First-principles data

MnCo3B2 [Fmm2]
functional: MACE-MPA-0 (machine-learned potential)
cell volume V (Z = 4): 208.3 Å³

RbCaSbCl6 [P312]
functional: DFT (PBEsol)
unit cell volume (Z = 1): 300.9 Å³

SrAgAuSiTe3Se [P1]
functional: r2SCAN meta-GGA
unit cell volume: 242.8 Å³
number of formula units Z: 1
volume per atom: 30.36 Å³

Mg2YAu2 [I4/mmm]
functional: LAK
volume of the conventional unit cell: 219.5 Å³
number of formula units Z: 2

PmP2O6Br [P21/c]
functional: r2SCAN+rVV10
cell volume V (Z = 4): 639.6 Å³

HoAu3 [Pmmn]
functional: revPBE
volume of the unit cell: 163.6 Å³
number of atoms in the cell: 8

MgRuAlB6 [Pbam]
functional: r2SCAN+rVV10
conventional cell volume: 324.0 Å³
number of formula units Z: 4

B1 ZrN
functional: PET-OMAD-S (machine-learned potential)
conventional cell volume: 94.22 Å³
number of formula units Z: 4

La2BiO5 [P21/c]
functional: r2SCAN meta-GGA
volume of the conventional unit cell: 515.2 Å³
number of formula units Z: 4

Sn3SeTeS [C2]
functional: PET-MAD-S 1.6 (machine-learned potential)
remark: doubtful: the cells may differ in a second way, such as a distortion that only some of them made, so their differences needn't come from the stated change
unit cell volume (Z = 2): 345.1 Å³

Ti4N5 [P-1]
functional: r2SCAN meta-GGA
cell volume V (Z = 2): 184.5 Å³
volume per atom: 10.25 Å³

SrZrSb [I4/mmm]
functional: r2SCAN meta-GGA
cell volume: 356.2 Å³
number of atoms in the cell: 12

A15 V3Si
functional: DFT-LDA
volume of the unit cell: 98.19 Å³
number of formula units Z: 2
volume per atom: 12.27 Å³

Ti2Au5As2 [C2/m]
functional: r2SCAN+rVV10
volume of the unit cell: 324.5 Å³
number of atoms in the cell: 18

BaLaCrTiO6 [F-43m]
functional: r2SCAN+U
unit cell volume (40 atoms): 488.8 Å³

Co3Ir [Cmmm]
functional: r2SCAN meta-GGA
cell volume V (Z = 2): 96.48 Å³

Sr2AgBi [Fm-3m]
functional: r2SCAN+D4
volume of the conventional unit cell: 511.8 Å³
number of formula units Z: 4

Heusler Co2MnGa [Fm-3m]
functional: r2SCAN meta-GGA
unit cell volume: 183.3 Å³
number of atoms in the cell: 16

Mo2Ru5Co [P4/mmm]
functional: r2SCAN meta-GGA
cell volume V (Z = 1): 109.0 Å³
volume per atom: 13.63 Å³

CdZnSSe [P63mc]
functional: PET-MAD-S 1.6 (machine-learned potential)
cell volume: 192.1 Å³
number of formula units Z: 2
volume per atom: 24.01 Å³

NaMgAl3TiSi2O12 [C2]
functional: r2SCAN meta-GGA
volume of the unit cell: 448.0 Å³
number of formula units Z: 2

Ca6P2NBr3 [C2/m]
functional: r2SCAN+rVV10
unit cell volume: 587.3 Å³
number of atoms in the cell: 24
volume per atom: 24.47 Å³

IrAgCu2 [Pmm2]
functional: r2SCAN+SOC
unit cell volume: 55.24 Å³
number of atoms in the cell: 4

hcp Fe
functional: DFT-LDA
cell volume V: 19.06 Å³
number of atoms in the cell: 2
volume per atom: 9.531 Å³